Calculated properties

A (001) slab of Rh1 S1 Sb1 [P213, #198] (d_slab = 12.0 Å) was studied in PBEsol, where its surface ionization energy equals 4.88 eV.
Ba1 Gd2 O4 [Fd-3m, #227] was studied in PBEsol, where its largest spin moment on one atom equals 6.854 μB.
HfPt9Ga2 [P4/mmm] was studied in r2SCAN, where its quadrupole coupling size (Ga) equals 0.632 MHz and its highest NQR line (Ga) equals 0.316 MHz.
Within r²SCAN+rVV10, Ba4 P4 Ti1 [P-43n, #218] is found to have an elastic constant (C11) of 81.0 GPa, an elastic constant (C12) of 27.5 GPa and an elastic constant (C44) of 16.3 GPa.
Within r2SCAN, A15 Ti3Au is found to have a log moment slope with log volume of 4.95 and a hydrostatic bulk modulus of 146 GPa.
Within r2SCAN, O12 Sc2 Se4 Zn1 [Pc, #7] is found to have a distance to the next valence band of 0.00 eV.
Y2CoAuAl4 [Amm2] was studied in r2SCAN, where its nearest neighbours (Co–Al) equals 2.44 Å, its nearest neighbours (Au–Al) equals 2.59 Å, its nearest neighbours (Y–Co) equals 2.82 Å and its nearest neighbours (Y–Au) equals 2.91 Å.
Within OFR2, Ag3TeSe4 [Cmmm] (remark: doubtful) is found to have a density of states within about 0.4 eV of the Fermi level of 0.467 states/eV per atom.
Within HSE06, Br2 Cl6 Mo1 Tl3 [P-1, #2] is found to have a calculated band gap of 1.36 eV.
amorphous As28Sb10Te38Se24 was studied in r²SCAN+rVV10 (remark: a learned potential made the glass; its conductivities tend to be high), where its Cahill-Pohl minimum thermal conductivity at 300 K equals 0.25 W/(m K), its Cahill-Pohl minimum thermal conductivity at high temperature equals 0.25 W/(m K), its longitudinal speed of sound equals 2.21 km/s and its transverse speed of sound equals 1.18 km/s.
Pt2 Rh1 [P-3m1, #164] was studied in r2SCAN, where its unscreened plasma energy of free electrons equals 6.74 eV, its least unscreened plasma energy over polarisations equals 5.34 eV, its plasmonic quality −ε1/ε2 at 633 nm equals 1.1, its sunlight absorbed by an opaque piece equals 19 %, its daylight through a 10 nm film equals 16 % and its width of hyperbolic range equals 0.00 eV.
Within r2SCAN, B2 Ru5 Sc1 Zr2 [P4/mbm, #127] is found to have an electrons per atom (filled shells, B 2p) of 2.4 and a band centre from the Fermi level (filled shells, B 2p) of -3.91 eV.